First-principles data

Within r²SCAN, Eu4Cd2TlPb [P4/mmm] is found to have a total spin moment of 0.00 μB/formula unit. K2MnVO4 [I-4] was studied in r²SCAN (remark: the magnetic order is undecided), where its net moment equals 0.00 μB per formula unit. Ba2RuFeO6 [I4/mmm] was studied in r²SCAN (remark: other calculations of this phase find no net moment), where its net moment equals 7.99 μB/formula unit. Si2H6Te [Pnn2] was studied in r2SCAN+D4, where its magnetic moment equals 0.00 μB per formula unit. Within PW91, Ta2CrC2 [R-3m] (remark: another spin order may be lower) is found to have a net moment of 1.41 μB/formula unit. Mn2InAl [P4/mmm] was studied in optB86b-vdW (remark: doubtful: the cells may differ in a second way, such as a distortion that only some of them made, so their differences needn't come from the stated change; another spin order may be lower), where its total spin moment equals 4.85 μB/formula unit. Within r2SCAN+U, La2MgMnO6 [R-3] is found to have a magnetic moment of 0.00 μB/formula unit. Fe4PtNi [Pmmm] was studied in HSE06, where its magnetic moment per formula unit equals 13.35 μB. Within RPBE, DyAl2 [Fd-3m] (remark: other calculations of this phase find no net moment) is found to have a net magnetic moment per formula unit of 5.13 μB. Within LDA, PdNiCuAg [Cm] is found to have a net magnetic moment of 0.27 μB/formula unit. Tl3PbCe3Se8 [R-3m] was studied in r2SCAN+rVV10, where its magnetic moment equals 0.00 μB/formula unit. ZrTa2ReOs2 [Pmma] was studied in r²SCAN, where its net moment equals 0.00 μB/formula unit. Hf2TiC3 [Immm] was studied in r²SCAN, where its magnetic moment per formula unit equals 0.00 μB. Within r²SCAN, Ni4Pd3Cu [P4mm] is found to have a total magnetic moment of 3.73 μB/formula unit. Within r2SCAN+U, CuNbO3 [P-1] is found to have a total magnetic moment of 0.00 μB per formula unit. Tl3CrBr4Cl [C2/c] was studied in r2SCAN+U+rVV10 (remark: the magnetic order is undecided), where its magnetic moment equals 4.00 μB per formula unit.